| crystal | symmetry | system | theory | result |
|---|---|---|---|---|
| BaCdO2 | Pnma | - | an optimally tuned hybrid (PBE-based) | tuned fraction of short-range exact exchange 21.9 %; ⟨r²⟩ − ⟨r⟩² of the Wannier function used for tuning 1.72 Å² |
| LiF | - | 12 GPa | DFT-LDA | electron effective mass 1.02 m_0 |